## BiNbO4 (C2/c)
r²SCAN results
slope of Eg versus pressure: 83.9 meV/GPa
calculated V(dE_g/dV): -3.14 eV
bulk modulus under hydrostatic loading: 37.4 GPa